Simulation summary

## monoclinic NbPt3 [P21/m, No. 11]
hybrid DFT (HSE06) results
unit cell volume (16 atoms): 247.4 Å³

## orthorhombic Ga2InRb [Imm2, No. 44]
DFT (r2SCAN) results
unit cell volume (24 atoms): 681.8 Å³

## SrPbMgMoO6 [I-4]
AM05 results
volume of the unit cell (20 atoms): 248.3 Å³

## orthorhombic AgTi [Pmma, No. 51]
hybrid DFT (HSE06) results
cell volume (4 atoms): 69.46 Å³

## orthorhombic Ag2S4ScY [Cmm2, No. 35]
PET-MAD-S 1.6 (machine-learned potential) results
volume of the unit cell: 329.7 Å³
number of atoms in the cell: 16

## tetragonal Ag5SbY [P4/mmm, No. 123]
DFT (LDA) results
volume of the conventional unit cell: 141.6 Å³
number of atoms in the cell: 7

## tetragonal HfInZr2 [P4/mmm, No. 123]
DFT (PBEsol) results
unit-cell volume (Z = 1): 84.73 Å³

## monoclinic Ge7Si [Cm, No. 8]
AM05 results
cell volume V: 363.6 Å³
number of formula units Z: 2

## cubic AgF6Nb [Fm-3m, No. 225]
DFT (r2SCAN) results
unit-cell volume (32 atoms): 655.4 Å³
volume per atom: 20.48 Å³

## hexagonal MoN4Ti2Zr [P-6m2, No. 187]
OFR2 results
cell volume (Z = 1): 82.99 Å³

## rhombohedral Ga6Mg11Na2 [R-3m, No. 166]
DFT (r2SCAN) results
unit cell volume (hexagonal axes, Z = 3): 1224 Å³

## CaPdTe [P63mc]
DFT (PBE) results
cell volume V (Z = 2): 146.3 Å³

## cubic CdTe4Zn3 [P-43m, No. 215]
mBEEF results
cell volume: 243.8 Å³
number of atoms in the cell: 8

## trigonal Cr2HfN4W [P3m1, No. 156]
MACE-MPA-0 (machine-learned potential) results
conventional cell volume (16 atoms): 156.0 Å³

## orthorhombic Ba2CdSb2 [Cmc21, No. 36]
DFT (r2SCAN) results
unit cell volume (20 atoms): 770.7 Å³

## orthorhombic CdSe2Zn [Pmc21, No. 26]
DFT (PBEsol) results
unit-cell volume (8 atoms): 200.8 Å³